Calculated properties

AlLi3F6 in R-3c, #167 | r2SCAN+rVV10 | mass density: 2.32 g/cm^3 | formation energy ΔE_cp relative to the most competing phases: 52 meV per atom | atomization energy per atom: 4.85 eV/atom
ZrO5C4 in P4/m, #83 | DFT (r2SCAN) | high-frequency relative permittivity: 3.52 | lowest zone-center optical phonon frequency: 34 cm^-1 | maximum phonon frequency ω_max at Γ (with NAC): 1872 cm^-1 | total width Δω of the hyperbolic spectral ranges: 665 cm^-1 | lowest polar phonon frequency: 34 cm^-1
LiInP2Se6 in P-31c | r2SCAN+rVV10 | formation energy per atom: -0.53 eV/atom
AlInSc2O6 in P-6m2, #187, cell parameters taken from Sc2GaAlO6 | mBJ | CBM effective mass: 0.77 mₑ
Ru3TaAl2 in P4/mmm, #123 | PET-OMat-S (machine-learned potential) | C44: 98.72 GPa | Poisson's ratio (Voigt–Reuss–Hill average): 0.274 | longitudinal wave speed c_L in a polycrystal: 5.916 km/s | polycrystalline transverse sound velocity: 3.301 km/s | Debye characteristic temperature from elastic data: 449.2 K
NbMo2CN2 in I4mm, #107 | DFT (r2SCAN) | formation energy per atom: -0.41 eV/atom
kotulskite (PdTe) in P63/mmc, #194, at 3 GPa | PET-OMAD-S (machine-learned potential) (remark: without LO-TO splitting) | ω_max(Γ): 202 cm^-1
NaIO4 in P2/c, #13 | DFT (r2SCAN) | mass density: 4.52 g/cm^3 | atomization energy per atom: 2.97 eV/atom [observed: NaIO4 (tetragonal, I41/a): density 4174 kg/m³ (298 K)]